First-principles data

compound  symmetry  theory  ρ [g/cm3]
Ba3Bi4Pd4  Immm, no. 71  r2SCAN+rVV10  8.74